Simulation summary

Task: estimate the r²SCAN result for monoclinic ordered SiSe$_{0.5}$S$_{1.5}$ (C2, No. 5).
Answer: volume of the unit cell 1217 Å³, number of atoms in the cell 48 and volume per atom 25.35 Å³

Q: What does r²SCAN give for tetragonal TaIr$_2$Cu (I4/mmm, No. 139)?
A: The cell volume V (Z = 2) is 115.6 Å³.

Q: What does PET-OMAD-S+D3(BJ) (machine-learned potential) give for magnesium metatitanate perovskite (Pnma, No. 62)?
A: The cell volume is 191.7 Å³ and the number of atoms in the cell is 20.

Q: What does PBE give for Hf5CrIn2 (I4/mcm)?
A: The unit cell volume (32 atoms) is 683.5 Å³.

Task: estimate the SevenNet-l3i5 (machine-learned potential) result for Rh2Co3Ni (C2/m).
Answer: volume of the conventional unit cell (Z = 2) 146.2 Å³

Task: estimate the r²SCAN+rVV10 result for S (R-3).
Answer: conventional cell volume (hexagonal axes) 415.1 Å³ and number of atoms in the cell 18

Q: What does PBEsol give for Cs2Rb2KCuAs2 (R-3m)?
A: The volume of the conventional unit cell (hexagonal axes) is 832.6 Å³, the number of atoms in the cell is 24 and the volume per atom is 34.69 Å³.

Task: estimate the PET-OMat-S (machine-learned potential) result for trigonal Ta$_3$Ge$_2$Sn (P3m1, No. 156).
Answer: cell volume V 258.1 Å³ and number of formula units Z 2

Task: estimate the rVV10 result for triclinic ZrTiS$_4$Br$_3$Cl (P1, No. 1).
Answer: cell volume (10 atoms) 249.4 Å³ and volume per atom 24.94 Å³

Task: estimate the PET-MAD-S 1.6+D3(BJ) (machine-learned potential) result for triclinic VNIBr$_3$ (P$\bar{1}$, No. 2).
Answer: conventional cell volume 339.8 Å³ and number of atoms in the cell 12

Task: estimate the SevenNet-l3i5+D3(BJ) (machine-learned potential) result for Rb2MgCl2I2 (I4/mmm).
Answer: volume of the unit cell (Z = 2) 465.7 Å³

Task: estimate the PBEsol result for Ti2NbGe2 (P4/mbm).
Answer: volume of the conventional unit cell (10 atoms) 157.9 Å³ and volume per atom 15.79 Å³

Task: estimate the r²SCAN result for trigonal SrPbMgH$_6$ (P3m1, No. 156).
Answer: unit cell volume 111.9 Å³, number of atoms in the cell 9 and volume per atom 12.43 Å³

Task: estimate the r²SCAN+rVV10 result for tetragonal CaYbAs (I4/mmm, No. 139).
Answer: cell volume (12 atoms) 310.6 Å³ and volume per atom 25.88 Å³

Q: What does r²SCAN+U give for CuMg4O5 (C2/m)?
A: The cell volume V is 187.8 Å³ and the number of formula units Z is 2.

Q: What does r²SCAN give for orthorhombic NbOsB (Pmma, No. 51)?
A: The cell volume V (18 atoms) is 221.4 Å³ and the volume per atom is 12.30 Å³.

Q: What does r²SCAN+rVV10 give for tetragonal BaCuSb$_2$ (P4/nmm, No. 129)?
A: The volume of the unit cell is 228.4 Å³ and the number of formula units Z is 2.

Task: estimate the r²SCAN result for monoclinic Na$_2$Al$_2$Se$_3$ (C2/m, No. 12).
Answer: conventional cell volume 681.5 Å³, number of atoms in the cell 28 and volume per atom 24.34 Å³

Q: What does r²SCAN+rVV10 give for hexagonal KSnP (P6$_3$mc, No. 186)?
A: The conventional cell volume is 174.4 Å³, the number of atoms in the cell is 6 and the volume per atom is 29.06 Å³.

Task: estimate the PBEsol result for tetragonal K$_2$ScBO$_4$ (I$\bar{4}$, No. 82).
Answer: unit cell volume (16 atoms) 222.4 Å³

Q: What does LDA give for tetragonal MgScNO (P4/mmm, No. 123)?
A: The unit cell volume (Z = 1) is 40.93 Å³.

Q: What does r²SCAN give for triclinic Cs$_{11}$La$_{13}$N$_2$Se$_3$S$_{20}$ (P1, No. 1)?
A: The unit cell volume is 1553 Å³ and the number of atoms in the cell is 49.

Q: What does r²SCAN+rVV10 give for hexagonal InNb$_8$P$_4$Se$_8$ (P$\bar{6}$m2, No. 187)?
A: The unit cell volume is 436.6 Å³, the number of formula units Z is 1 and the volume per atom is 20.79 Å³.

Task: estimate the PBEsol+D3 result for tetragonal Ba$_2$ZnTe$_2$F$_2$ (P$\bar{4}$m2, No. 115).
Answer: volume of the conventional unit cell 180.1 Å³ and number of formula units Z 1

Task: estimate the r²SCAN result for tetragonal ThSiS (I4/mmm, No. 139).
Answer: unit cell volume 263.3 Å³ and number of formula units Z 4

Q: What does SevenNet-0 (machine-learned potential) give for monoclinic InGaAlN$_3$ (Cm, No. 8)?
A: The unit cell volume is 304.4 Å³ and the number of atoms in the cell is 24.

Task: estimate the r²SCAN result for CaCr6S8 (R-3).
Answer: conventional cell volume (hexagonal axes, 45 atoms) 823.9 Å³ and volume per atom 18.31 Å³

Q: What does PBE give for pyrite-type gold diantimonide?
A: The cell volume (Z = 4) is 311.9 Å³ and the volume per atom is 25.99 Å³.

Task: estimate the PET-OMAD-S (machine-learned potential) result for tetragonal La$_4$Ru$_4$SiGe$_3$ (I4mm, No. 107).
Answer: cell volume 512.8 Å³, number of atoms in the cell 24 and volume per atom 21.37 Å³

Task: estimate the MACE-MPA-0 (machine-learned potential) result for tetragonal SrMgZnN$_2$ (I4mm, No. 107).
Answer: unit cell volume (10 atoms) 163.0 Å³

Task: estimate the SevenNet-l3i5 (machine-learned potential) result for L12 Pt$_3$Fe (Pm$\bar{3}$m, No. 221) (remark: not the ground state).
Answer: conventional cell volume (Z = 1) 59.17 Å³

Q: What does PBEsol give for tetragonal YSc$_4$AlN$_6$ (P4mm, No. 99)?
A: The unit cell volume (Z = 1) is 136.6 Å³.